r2SCAN+rVV10 with HSE06 band edges run on InAgTeSe (space group Cc, No. 9), In on the Ag site (InAg), in the growth limit that most favours this defect (remark: further charges may be stable) finished: formation energy (charge +2, Fermi level at VBM) = -0.30 eV, formation energy (charge +1, Fermi level at VBM) = 0.58 eV, formation energy (charge 0, Fermi level at VBM) = 1.46 eV
r2SCAN with HSE06 band edges run on chalcopyrite zinc silicon phosphide (space group I-42d, No. 122), P on the Si site (PSi), in the growth limit that most favours this defect finished: formation energy (charge +1, Fermi level at VBM) = -0.34 eV, formation energy (charge 0, Fermi level at VBM) = 1.37 eV, formation energy (charge -1, Fermi level at VBM) = 3.40 eV
r2SCAN+rVV10 with HSE06 band edges run on SbSe2 (space group C2/m, No. 12), As-for-Se substitution (AsSe), Wyckoff 4i, x = 0.39, y = 0, z = 0.93, growth conditions giving the defect its lowest formation energy finished: formation energy (charge -1, Fermi level at VBM) = 1.45 eV
r2SCAN+rVV10 with HSE06 band edges run on Si2Se (space group Cmcm, No. 63), Br-for-Se substitution (BrSe), in the growth limit that most favours this defect finished: formation energy (charge +1, Fermi level at VBM) = 1.10 eV, formation energy (charge 0, Fermi level at VBM) = 1.42 eV, formation energy (charge -1, Fermi level at VBM) = 2.00 eV